Calculated properties

TlMgTeI (P3m1) / r²SCAN+rVV10 / V$_{zz}$ at the Te nucleus: -5.40 ×10²¹ V/m² / electric field gradient asymmetry η at the tellurium nucleus: 0.00 / V$_{zz}$ at the I nucleus: 22.9 ×10²¹ V/m² / electric field gradient asymmetry η at the iodine nucleus: 0.00 / absolute value of the nuclear quadrupole coupling constant of iodine: 382 MHz / position of the highest-frequency peak in the iodine NQR spectrum: 115 MHz
GaS on WSi2N4 / r²SCAN+rVV10 / interlayer adhesion energy: 16.69 meV Å⁻² / interlayer distance: 3.358 Å / interface dipole energy: 0.082 eV